First-principles data

When triclinic C10H12ClCuNO4 [P-1, #2] is calculated with r2SCAN+rVV10, the energy of formation is -0.37 eV/atom.

We ran r2SCAN on monoclinic Y2InSi [P21/m, #11] and found that its resistivity times mean free path along worst axis is 59.7 ×10⁻¹⁶ Ω m².

We ran r2SCAN on cubic HfNi4Au [F-43m, #216] and found that its colour CIELAB (L*) is 83, its colour CIELAB (a*) is 0.00, its colour CIELAB (b*) is 16 and its colour CIELAB (C*) is 16.

We ran LDA on trigonal InMnGaF6 [P312, #149] and found that its longitudinal speed of sound in a polycrystal is 3.779 km/s, its transverse speed of sound in a polycrystal is 1.670 km/s and its elastic Debye temperature is 226.0 K.

We ran PBEsol on CaRhNiSi2 [I-4m2] and found that its lowest optical phonon at the zone centre (negative if imaginary) is 175.5 cm⁻¹.

We ran HSE06 with spin–orbit coupling on n-type carriers in triclinic MgMoO4·H2O [P-1, #2] and found that its Seebeck coefficient at 300 K (doping 1e+18 per cm³) is -690 μV/K, its Seebeck coefficient at 300 K (doping 1e+19 per cm³) is -491 μV/K, its Seebeck coefficient at 300 K (doping 1e+20 per cm³) is -295 μV/K and its Seebeck coefficient at 300 K (doping 1e+21 per cm³) is -117 μV/K.

When orthorhombic YMoN3 [Pmc21, #26] (at 300 K) is calculated with r2SCAN, the frequency below which heat is carried (50%) is 78 cm-1 and the frequency below which heat is carried (90%) is 245 cm-1.

When tetragonal AuAg3 [I4/mmm, #139] (-3% biaxial strain in the (001) plane) is calculated with r2SCAN (remark: without LO-TO splitting), the top optical phonon is 158 cm-1.

We ran HSE06 on calcium-site lanthanum in cubic inverse perovskite Ca3GeO (remark: further charges may be stable) and found that its transition level above valence band (+1/0) is 0.49 eV and its transition level below conduction band (+1/0) is 0.00 eV.

We ran r2SCAN on Ba2CuZn3Ge4 [P-4m2] and found that its resistivity times mean free path along worst axis is 39.7 ×10⁻¹⁶ Ω m².

When Ba3(BO3)As [P63/mmc] (at 300 K) is calculated with r2SCAN, the lattice thermal conductivity (a) is 1.8 W/(m K), the lattice thermal conductivity (b) is 1.8 W/(m K) and the lattice thermal conductivity (c) is 1.3 W/(m K).

We ran r2SCAN on rammelsbergite (NiAs2) and found that its shear modulus is 67.5 GPa, its Young's modulus is 172 GPa, its Poisson ratio is 0.27, its density is 7.10 g/cm³, its hydrostatic bulk modulus is 124 GPa and its universal anisotropy index is 1.0. As measured, it has a density of 7.091 g/cm³ (rammelsbergite, X-ray density).

When Al on Hf's site next to Sr on Hf's site in monoclinic HfO2 [P21/c] is calculated with r2SCAN, the lowest energy found relative to the nearest pair (charge -3, 4.54 Å apart) is 0.49 eV.

When the hydrogen interstitial in triclinic Pb2B2O5 [P1, #1] (in the growth that favours it most) is calculated with r2SCAN with HSE06 band edges, the formation energy with Fermi level in mid gap is 0.33 eV.

We ran r2SCAN on orthorhombic CuSi2P3 [Imm2, #44] (at 12 GPa) and found that its longest distance from Cu to its first shell of neighbours is 2.185 Å and its change in volume is -8.813 %.

When cubic Nd3Au3Sb4 [I-43d, #220] is calculated with r2SCAN+rVV10, the volume is 25.2 Å³/atom.

We ran r2SCAN+rVV10 shifted to the HSE06 gap on monoclinic KLiScBr5 [C2/c, #15] and found that its refractive index at 589 nm (nearly perpendicular to the ab plane) is 1.85, its refractive index at 589 nm (at 6° from a) is 1.86 and its refractive index at 589 nm (along b) is 1.86.

We ran r2SCAN+rVV10 on amorphous Hf-Si-Al-O (cation ratio Hf:Si:Al = 58:27:15) (remark: a learned potential made the glass) and found that its harmonic heat capacity (100 K) is 0.137 J/(g K), its harmonic heat capacity (150 K) is 0.208 J/(g K), its harmonic heat capacity (200 K) is 0.266 J/(g K), its harmonic heat capacity (250 K) is 0.312 J/(g K), its harmonic heat capacity (300 K) is 0.348 J/(g K) and its harmonic heat capacity (400 K) is 0.396 J/(g K).

When Hf2Mo2C3 [C2/m] is calculated with r2SCAN, the quadrupole coupling size (Mo) is 5.82 MHz and the highest NQR line (Mo) is 1.74 MHz.

We ran r2SCAN on monoclinic La3PdSi3 [C2/m, #12] and found that its electrons per atom (filled shells, La 5d) is 2.1, its band centre from the Fermi level (filled shells, La 5d) is -2.15 eV, its electrons per atom (filled shells, La 4f) is 0.2, its band centre from the Fermi level (filled shells, La 4f) is -1.72 eV, its electrons per atom (filled shells, Pd 4d) is 9.2 and its band centre from the Fermi level (filled shells, Pd 4d) is -3.47 eV.

We ran r2SCAN+U on orthorhombic ZnScCrO4 [Imma, #74] (remark: without LO-TO splitting) and found that its top optical phonon is 666 cm-1.

When positive charge carriers (holes) in tetragonal Tl2HgSnSe4 [I-42m, #121] is calculated with HSE06 with spin–orbit coupling, the Seebeck coefficient at 900 K (doping 1e+18 per cm³) is 507 μV/K, the Seebeck coefficient at 900 K (doping 1e+19 per cm³) is 354 μV/K, the Seebeck coefficient at 900 K (doping 1e+20 per cm³) is 169 μV/K and the Seebeck coefficient at 900 K (doping 1e+21 per cm³) is 49 μV/K.

When Ni16O15(OH)2 [P-1] is calculated with r2SCAN+U+rVV10, the largest atomic moment is 1.65 μB, the magnetisation is 0.00 T and the lead of parallel spins over the best other order is -103 meV per magnetic atom.

When orthorhombic Y3Sc2Zn3 [Immm, #71] is calculated with r2SCAN, the energy of formation is -0.28 eV/atom.